DFT results

1. PtRuY2(001) surface in P4/mmm, top layer Pt, then Y: DFT-r2SCAN workfunction 4.4 eV